First-principles data

Formula & Symmetry & Theory & Result \\
\hline
Zn$_3$S$_2$Se & P3m1 & Stillinger-Weber (force field) & cell volume 125.2 Å³; number of atoms in the cell 6 \\
NbLi$_2$PO$_6$ & R3 & DFT-PBE & cell volume (hexagonal axes, Z = 3) 295.5 Å³ \\
Sn$_3$Se$_5$ & P2$_1$/m & r²SCAN+rVV10 & cell volume 428.8 Å³; number of atoms in the cell 16 \\
AuPd$_2$La & Pmma & MACE-MPA-0 (machine-learned potential) & cell volume 168.5 Å³; number of atoms in the cell 8 \\
Hf$_5$Si$_3$ & P6$_3$/mcm & DFT-r2SCAN & cell volume 293.4 Å³; number of atoms in the cell 16; volume per atom 18.34 Å³ \\
SiGe$_2$N$_4$ & Imma & DFT-PBEsol & cell volume 266.5 Å³; number of atoms in the cell 28 \\
VSe$_2$ & P4$_2$/mnm & DFT-PBEsol & cell volume 117.4 Å³; number of atoms in the cell 6 \\
AlZnBO$_4$ & I$\bar{4}$ & DFT-PBEsol & cell volume 141.6 Å³; number of atoms in the cell 14 \\